K2CuVSe4 in Fddd was studied in r2SCAN+rVV10, where its cell volume V (Z = 8) equals 1709 Å³.
BaZnSi2Te6 in P1 was studied in HSEsol, where its cell volume V equals 321.8 Å³ and its number of atoms in the cell equals 10.
Within r2SCAN, Li2BaSiTe4 in I-42m is found to have a cell volume V (16 atoms) of 510.6 Å³.
Within r2SCAN+rVV10, Sn3BaS6 in P2_1/m, No. 11 is found to have a cell volume V (Z = 2) of 489.2 Å³.
Within r2SCAN, ScVAs2Te2 in Imm2 is found to have a cell volume V of 261.2 Å³, a number of atoms in the cell of 12 and a volume per atom of 21.77 Å³.
InGeI3 in Cmcm was studied in HSE06, where its cell volume V (20 atoms) equals 744.0 Å³.
palmierite-type Nb2Ba3O8 in R-3m, No. 166 was studied in r2SCANh, where its cell volume V (hexagonal axes, 39 atoms) equals 677.0 Å³ and its volume per atom equals 17.36 Å³.
RhV2Ti2 in I4/mmm, No. 139 was studied in r2SCAN, where its cell volume V (Z = 2) equals 145.6 Å³.
IrOsGe in P4/nmm, No. 129 was studied in PBEsol, where its cell volume V (Z = 2) equals 90.91 Å³.
Within optB86b-vdW, KFeO2 in Pbca is found to have a cell volume V (Z = 16) of 975.4 Å³.
Rh3Se8 in R-3, No. 148 was studied in PBE, where its cell volume V (hexagonal axes) equals 677.2 Å³ and its number of formula units Z equals 3.
Within r2SCAN, Mg8Ni2Pd in C2/m is found to have a cell volume V of 384.3 Å³, a number of atoms in the cell of 22 and a volume per atom of 17.47 Å³.